Computed values

r²SCAN gives monoclinic MgPtAu2O4 [No. 10] an E_hull of 0.0 meV atom⁻¹, a cohesive energy of the solid of 4.27 eV per atom, a density of 11.01 g/cc and a heat of formation with spin-orbit effects included of -1.072 eV per atom.
r²SCAN predicts that Sr2MgMoO6 [I4/m] has a hole Fröhlich parameter α_h of 4.58, a polaronic binding energy of a hole of 339 meV and an averaged LO-phonon energy E_LO of 69 meV.
r2SCAN+rVV10 gives Li (110)/HfH2 (101), fit 2 a work of separation W_sep of 1.44 J/m², a closest atomic contact across the interface of 1.87 Å and a CPD of -0.485 eV.
r2SCAN+rVV10 predicts that KYGeCl6 [P-31c] has a per-atom electron population of the occupied Cl(3p) states of 5.5 and a barycentre of the filled part of the Cl 3p band referenced to the valence band edge E_v of -2.22 eV.
r2SCAN+rVV10 with HSE06 band edges predicts that a vertical PbBi2Te4/HfS3 heterostructure of monolayers (remark: this method failed a lab check: barrier for holes) has an E_v(HfS3) - E_v(PbBi2Te4) of -0.988 eV.
r2SCAN+rVV10 predicts that Ag4SiO4 (110)/Ag2SiO3 (010) has a work of separation W_sep of 1.22 J/m², a closest atomic contact across the interface of 2.15 Å and an interface dipole potential step ΔV of -1.21 eV.
HSE06 predicts that rhombohedral CaGa2Sb2O7 [No. 155] has an ε_inf of 3.42, a refractive index n of 1.85, an optical anisotropy Δn of 0.154, an optical reflectivity at photon energies below E_g of 0.089 and an α_el of 20.3 Å³ per formula unit.
r²SCAN predicts that tetragonal ordered In0.75Ga0.25 [No. 123] has a ħω_p of 10.25 eV, an rms band velocity at the Fermi level of 15.5 ×10⁵ m/s, a ρλ of 7.50 ×10⁻¹⁶ Ω m², a lowest Drude plasma frequency of 10.18 eV, a plasma frequency along the direction where it is highest of 10.39 eV and a ρ × λ (best axis) of 7.45 ×10⁻¹⁶ Ω m².
r²SCAN predicts that a (001) slab of orthorhombic K2CdPb [No. 63] (outermost layer Cd, subsurface K2Pb, from the bulk band edges) has a surface IP of 3.26 eV.
HSE06 predicts that tetragonal Ni8Cd [No. 139] has an atomic volume of 12.2 A^3/atom.
r2SCAN+rVV10 gives monoclinic CsYInTe3 [No. 11] a ħω_p of 1.25 eV, an rms band velocity at the Fermi level of 2.49 ×10⁵ m/s, a ρλ of 84.0 ×10⁻¹⁶ Ω m², a lowest Drude plasma frequency of 0.44 eV, a plasma frequency along the direction where it is highest of 1.52 eV and a ρ × λ (best axis) of 54.6 ×10⁻¹⁶ Ω m².
r²SCAN predicts that MnRhAl2 [I4/mmm] has a formation energy from the elements of -0.69 eV per atom.
r²SCAN gives CoPd6Ag [P4/mmm] a distance between the nearest cobalt and palladium atoms of 2.70 Å, a d_NN(Pd–Pd) of 2.70 Å and a distance between the nearest palladium and silver atoms of 2.76 Å.
DD-RSH-CAM gives Sb on Ge's site in alpha-GeTe [R3m] (remark: further charges may be stable) an ε(+1/0) − E_v of 0.56 eV and an E_c − ε(+1/0) of 0.00 eV.
MGGAC gives orthorhombic CdZn3S2Se2 [No. 38] an effective mass of electrons of 0.19 m_0.
r2SCAN+rVV10 gives Ag3PTe4 [Pmn21] a distance between the nearest phosphorus and tellurium atoms of 2.47 Å and a distance between the nearest silver and tellurium atoms of 2.73 Å.
r2SCAN+rVV10 gives monoclinic PtSnSe4 [No. 12] an electron affinity (EA) of a single layer of 4.73 eV, a monolayer thickness t (top to bottom atomic plane) of 3.01 Å, a bulk layer spacing d of 5.80 Å and a minimum interlayer atom–atom distance of 3.64 Å.
r²SCAN predicts that orthorhombic SrNiSn3 [No. 65] has a density of states at the Fermi energy of 0.37 per eV per atom.
r2SCAN with spin–orbit coupling gives monoclinic C5H18Cl3N5O3RuS [No. 4] an E_g (r2SCAN+SOC) of 2.14 eV.
r²SCAN predicts that orthorhombic Zr2Au3Ga [No. 25] has an incompressibility of 143 GPa.
r²SCAN predicts that rhombohedral RaAgF6 [No. 166] has a 4d-projected local density of states at the Fermi level per eV per silver atom of 1.54, a 6d-projected local density of states at the Fermi level per eV per radium atom of 0.030 and a 2p-projected local density of states at the Fermi level per eV per fluorine atom of 0.44.
PBEsol predicts that orthorhombic Zr2WGe2Si4 [No. 21] has an incompressibility of 159 GPa.
PBEsol gives orthorhombic BaCoSi2 [No. 59] a frequency of the lowest Γ-point optical mode (negative values denote imaginary frequencies) of 79.03 1/cm.
r²SCAN predicts that tetragonal ZrAu2Al2 [No. 129] has a V_zz(Zr) of 5.99 ×10²¹ V/m², a η_Q(Zr) of 0.00, a size of the Zr NMR quadrupolar coupling C_Q of 25.5 MHz and a Zr NQR frequency ν_NQR (highest line) of 7.64 MHz.